r2SCAN gives Ag4Zn intermetallic (space group I4/m, No. 87) an energy above hull (E_hull) of 16 meV/atom, a cohesive energy of 2.60 eV/atom, a DOS(EF) of 0.26 per eV per atom, a Sommerfeld constant without mass enhancement of 3.05 mJ/(mol K²) and a ρ_calc of 9.91 g/cc. r2SCAN predicts that the vanadium molybdenum germanide V12MoGe3 (space group Pmmm, No. 47) has an energy above hull (E_hull) of 16 meV/atom, a cohesive energy of 4.88 eV/atom, a DOS(EF) of 0.95 per eV per atom, a Sommerfeld constant without mass enhancement of 36.0 mJ/(mol K²) and a ρ_calc of 7.15 g/cc. r2SCAN gives Sr2IrCuIn4 intermetallic (space group Amm2, No. 38) an energy above hull (E_hull) of 38 meV/atom, a cohesive energy of 3.48 eV/atom, a DOS(EF) of 0.45 per eV per atom, a Sommerfeld constant without mass enhancement of 8.48 mJ/(mol K²), a ρ_calc of 7.61 g/cc and a ΔEf with SOC of -0.454 eV/atom. r²SCAN+rVV10 predicts that the niobium molybdenum sulfide Nb2MoS6 (space group C2/m, No. 12) has an energy above hull (E_hull) of 95 meV/atom, a cohesive energy of 5.28 eV/atom, a DOS(EF) of 0.30 per eV per atom, a Sommerfeld constant without mass enhancement of 6.30 mJ/(mol K²) and a ρ_calc of 4.48 g/cc.